DFT results

Q: What does r²SCAN give for Mn2Co4Ga [Immm]?
A: The unit cell volume is 644.6 Å³ and the number of atoms in the cell is 56.